DFT results

Rb2NbF2Br4 [C2/m] by PBEsol -> unit cell volume (Z = 2) 524.0 Å³
Ca2TiRh3 [R-3m] by PET-OMat-S (machine-learned potential) -> cell volume V (hexagonal axes, Z = 3) 335.0 Å³, volume per atom 18.61 Å³